Computed values

1. Sn3S5Se in P3m1: PBE+D3 unit cell volume 215.0 Å³, number of atoms in the cell 9
2. Ti4Fe2As3 in Amm2: GGA-PBEsol unit cell volume (18 atoms) 251.0 Å³
3. Zr4TiO5 in C2/m: GGA-PBEsol unit cell volume 252.7 Å³, number of atoms in the cell 20
4. La2GeRuO8 in C2: r²SCAN unit cell volume (24 atoms) 321.4 Å³
5. Pb2Si in Fm-3m: PET-MAD-S 1.6 (machine-learned potential) unit cell volume (12 atoms) 351.3 Å³
6. InNbO4 (indium niobate) in Pban: SevenNet-l3i5 (machine-learned potential) unit cell volume (Z = 2) 145.0 Å³
7. Co3Ni2 in P4/mmm: MEAM (force field) unit cell volume (Z = 2) 110.2 Å³
8. Ti4ZrC4 in I4/m: OFR2 unit cell volume (18 atoms) 213.0 Å³
9. La2CoGa in R3m: r2SCAN+rVV10 unit cell volume (hexagonal axes) 282.8 Å³, number of atoms in the cell 12
10. Tl2CdF4 in I4/mmm: r2SCAN+rVV10 unit cell volume (14 atoms) 249.9 Å³
11. O3-NaScO2 in R-3m: r²SCAN unit cell volume (hexagonal axes, Z = 3) 139.2 Å³
12. α-As2Te3 in C2/m: SevenNet-0+D3(BJ) (machine-learned potential) unit cell volume (20 atoms) 548.3 Å³
13. TaRhNi4 in F-43m: GGA-PBEsol unit cell volume 283.3 Å³, number of formula units Z 4
14. Sc6Ge7Br in Cmcm: r2SCAN+rVV10 unit cell volume 1076 Å³, number of atoms in the cell 56, volume per atom 19.21 Å³
15. C40 TaSi2 in P6422: HSE unit cell volume (Z = 3) 129.5 Å³, volume per atom 14.38 Å³
16. Sr5Bi3 in P6_3/mcm: r2SCAN+rVV10 unit cell volume 605.9 Å³, number of formula units Z 2, volume per atom 37.87 Å³
17. ScTiAl6 in Fm-3m: LAK unit cell volume (32 atoms) 524.9 Å³, volume per atom 16.40 Å³
18. WRu4 in I4/m: HSE12s unit cell volume (10 atoms) 136.6 Å³
19. CdIn2SiO6 in R3: r²SCAN unit cell volume (hexagonal axes, 30 atoms) 343.4 Å³, volume per atom 11.45 Å³
20. Ba3AuO2I3 in R32: GGA-PBE unit cell volume (hexagonal axes, 27 atoms) 962.8 Å³
21. Pd3Se in Cmcm: HISS unit cell volume (Z = 4) 263.5 Å³, volume per atom 16.47 Å³
22. Zn2Cd4SeTe5 in P3m1: BEEF-vdW unit cell volume 404.7 Å³, number of atoms in the cell 12, volume per atom 33.72 Å³
23. Mn4CuAl5 in P4/mmm: PET-OMat-S (machine-learned potential) unit cell volume 132.6 Å³, number of formula units Z 1
24. MgIn in Amm2: PET-MAD-S 1.6 (machine-learned potential) unit cell volume 91.36 Å³, number of atoms in the cell 4
25. CaMgAsH in P4/nmm: LDA+SOC unit cell volume 136.0 Å³, number of formula units Z 2
26. K2HfH6 in P-62m: r²SCAN unit cell volume 112.6 Å³, number of formula units Z 1
27. Y2CoPt3Si4 in P-4m2: r²SCAN unit cell volume (10 atoms) 166.3 Å³, volume per atom 16.63 Å³
28. Zr2V3Ir in R-3m: HSEsol unit cell volume (hexagonal axes, Z = 3) 287.2 Å³
29. MgFeIrSn in F-43m: MACE-MPA-0 (machine-learned potential) unit cell volume 253.2 Å³, number of formula units Z 4, volume per atom 15.83 Å³
30. Y5Sb3 in P63/mcm: GGA-PBEsol unit cell volume (Z = 2) 425.5 Å³
31. Cd8S3SeTe4 in P3m1: Stillinger-Weber (force field) unit cell volume 472.5 Å³, number of atoms in the cell 16
32. AlIn3Ga4Sb8 in Cm: GGA-PBEsol unit cell volume 989.1 Å³, number of formula units Z 2